## Zr2FeZn3 (R-3m, no. 166)
r²SCAN + SOC results
spin magnetization: 0.07 T

## C2H2N4O3 (P21/c)
r²SCAN+rVV10 results
G-modulus: 9.8 GPa
modulus of elasticity: 25.6 GPa
Poisson's ratio (μ): 0.30
crystal density: 2.00 g/cc
bulk modulus under hydrostatic loading: 20.5 GPa
universal anisotropy index (5G_V/GR + KV/KR − 6): 6.0

## Ga2AlAsSe3 (Cm, no. 8)
DFT (r2SCAN) results
electron effective mass m*: 0.13 m₀

## Cu2In2Te3S (C2, no. 5)
r²SCAN+rVV10 with HSE06 band edges results
p-type doping limit above the VBM: -0.28 eV
EC − EF at the n-type dopability limit: 0.22 eV

## Ca3CuGa3Sn2 (P-62m, no. 189)
DFT (r2SCAN) results
reflectance at a wavelength of 450 nm: 58 %
reflectance at a wavelength of 550 nm: 63 %
reflectance at a wavelength of 633 nm: 66 %
reflectance at a wavelength of 650 nm: 66 %

## CaBiVO5 (P2_1/c, no. 14)
r²SCAN shifted to the HSE06 gap results
photon energy at which the direct absorption coefficient reaches 1 μm⁻¹: 4.52 eV
calculated absorption onset relative to the band gap: 0.01 eV
photon energy at which the direct absorption coefficient reaches 10 μm⁻¹: 4.59 eV
direct absorption coefficient at 589 nm: 0.00 per μm
ideal solar conversion efficiency of a 0.5 micron thick PV cell without phonon-assisted absorption: 0.0 %

## Cs2LiSbCl6 (Fm-3m, no. 225)
HSE06+BSE results
lowest direct exciton binding energy: 0.646 eV
optical gap (lowest bright exciton): 3.495 eV
n(589 nm) with excitonic effects: 2.100

## Al0.625Ga0.375As0.375P0.625–In0.25Ga0.75As0.25P0.75 heterointerface, strained to GaP (110)
HSE06 + SOC results
conduction band discontinuity ΔEc (positive if higher in In0.25Ga0.75As0.25P0.75): 0.021 eV
valence band discontinuity ΔEv (positive if higher in Al0.625Ga0.375As0.375P0.625): -0.418 eV
calculated Eg(Al0.625Ga0.375As0.375P0.625): 1.839 eV
calculated Eg(In0.25Ga0.75As0.25P0.75): 1.441 eV